Calculated properties

At the r²SCAN+D3(BJ) level, Pt5Se7STe2 (space group P-1) (close pair) shows a density of states within about 0.4 eV of the Fermi energy of 0.238 states/eV per atom and a binding energy Eb of the defect pair (negative for attraction) of -0.015 eV.

According to DFT (r2SCAN), CoMg2P2Ru (space group Ibam) has a density of states at the Fermi energy of 0.48 per eV per atom.

At the DFT (r2SCAN) level, CoNi8Cu2 (space group C2/m) shows a resistivity–mean free path product along the worst axis of 9.52 ×10⁻¹⁶ Ω m² and a spin polarization of the current of 75 %.

At the r²SCAN+U level, CaIrO3-type CoF3Na shows a percent change in lattice parameter a per 1% change in volume of 0.28, a percent change in lattice parameter b per 1% change in volume of 0.50 and a Δc/c (%) per 1% ΔV/V of 0.23.